{"formula": "trigonal Au₂K₃CsH₆", "sg": "P3̄m1, #164", "xc": "r2SCAN meta-GGA", "electron effective mass [mₑ]": 0.81}
{"formula": "tetragonal MgAs₂", "sg": "I4₁22, #98", "xc": "DFT (PBEsol)", "electron effective mass [mₑ]": 0.12}
{"formula": "monoclinic WLuCa₂O₆", "sg": "C2/m, #12", "xc": "r²SCAN+U", "electron effective mass [mₑ]": 1.20}
{"formula": "CsGd2CuS4", "sg": "Cmcm", "xc": "r²SCAN+rVV10", "electron effective mass [mₑ]": 0.75}
{"formula": "monoclinic NiRaAtO₆", "sg": "C2, #5", "xc": "r²SCAN+U", "electron effective mass [mₑ]": 2.90}
{"formula": "triclinic MgCu₆La₄S₁₀", "sg": "P1̄, #2", "xc": "r2SCAN meta-GGA", "electron effective mass [mₑ]": 1.40}
{"formula": "monoclinic GaIn₃Se₃S", "sg": "Cm, #8", "case": "(100)-plane biaxial strain: +2%, cell clamped out of plane", "xc": "DFT-LDA", "remark": "doubtful: the gap is so narrow that the bands may be inverted", "electron effective mass [mₑ]": 0.08}
{"formula": "rhombohedral Ga₃CoNa₃O₈", "sg": "R3̄m, #166", "xc": "r²SCAN+U", "electron effective mass [mₑ]": 1.20}
{"formula": "trigonal Sc₂CF₂", "sg": "P3̄m1, #164", "xc": "HSE12s", "electron effective mass [mₑ]": 0.62}
{"formula": "rhombohedral Cs₂SrC₂O₆", "sg": "R3̄m, #166", "xc": "r2SCAN meta-GGA", "electron effective mass [mₑ]": 0.95}
{"formula": "monoclinic PuTlCl₅", "sg": "C2/c, #15", "xc": "r²SCAN+rVV10", "electron effective mass [mₑ]": 25.00}
{"formula": "tetragonal Ta₂BaNa₂O₇", "sg": "I4/mmm, #139", "xc": "r2SCAN meta-GGA", "electron effective mass [mₑ]": 0.48}
{"formula": "trigonal BaBe₂P₂O₈", "sg": "P3̄m1, #164", "xc": "r2SCAN meta-GGA", "electron effective mass [mₑ]": 0.69}
{"formula": "monoclinic MoCaPb₂O₆", "sg": "C2/m, #12", "xc": "r2SCAN meta-GGA", "electron effective mass [mₑ]": 0.85}
{"formula": "orthorhombic YTeI", "sg": "Pmmn, #59", "xc": "rev-vdW-DF2", "electron effective mass [mₑ]": 0.63}
{"formula": "α-PbO2-type SnO₂", "xc": "SCAN", "electron effective mass [mₑ]": 0.20, "lab value": "SnO2 (P42/mnm): electron mass = 0.3 m_e (density-of-states)"}
{"formula": "Cs3K2P4", "sg": "C2/m", "xc": "r²SCAN+rVV10", "electron effective mass [mₑ]": 0.97}
{"formula": "C16H6AuCuF10N2", "sg": "P1", "xc": "r²SCAN+rVV10", "electron effective mass [mₑ]": 1.30}
{"formula": "Rb2MgFeH6", "sg": "P-3m1", "xc": "r2SCAN meta-GGA", "electron effective mass [mₑ]": 1.60}
{"formula": "orthorhombic Sn₂SrSe₃", "sg": "Immm, #71", "xc": "HLE17", "electron effective mass [mₑ]": 0.23}
{"formula": "triclinic C₁₃H₁₂Br₂N₂Zn", "sg": "P1̄, #2", "xc": "r²SCAN+rVV10", "electron effective mass [mₑ]": 10.00}
{"formula": "monoclinic C₆H₉KO₈", "sg": "P2₁, #4", "xc": "r²SCAN+rVV10", "electron effective mass [mₑ]": 1.90}
{"formula": "tetragonal PtHgCs₂Cl₆", "sg": "I4/mmm, #139", "xc": "r²SCAN+rVV10", "electron effective mass [mₑ]": 0.46}
{"formula": "cubic VNaRb₂Cl₆", "sg": "Fm3̄m, #225", "xc": "r²SCAN+U+rVV10", "electron effective mass [mₑ]": 7.00}
{"formula": "orthorhombic InB₃N₄", "sg": "Amm2, #38", "xc": "MS2", "electron effective mass [mₑ]": 0.78}
{"formula": "BeCu2Br4", "sg": "I-42m", "xc": "r2SCAN meta-GGA", "electron effective mass [mₑ]": 0.28}
{"formula": "rhombohedral Al₂ScCON", "sg": "R3̄m, #166", "xc": "r2SCAN meta-GGA", "electron effective mass [mₑ]": 1.60}
{"formula": "LuSbBr6", "sg": "C2", "xc": "r²SCAN+D3(BJ)", "remark": "doubtful", "electron effective mass [mₑ]": 1.25}
{"formula": "monoclinic Pb₃GeSe₄", "sg": "C2/m, #12", "xc": "r²SCAN+rVV10", "remark": "doubtful: the gap is so narrow that the bands may be inverted", "electron effective mass [mₑ]": 0.15}
{"formula": "triclinic C₇H₅O₂Cl", "sg": "P1̄, #2", "xc": "r²SCAN+rVV10", "electron effective mass [mₑ]": 4.00}
{"formula": "monoclinic Ca₂Ge₃O₈", "sg": "C2/m, #12", "xc": "r²SCAN, without spin-orbit coupling, over all directions", "electron effective mass [mₑ]": 0.40}
{"formula": "MnPO4", "sg": "Pnma", "xc": "r²SCAN+U", "electron effective mass [mₑ]": 2.30}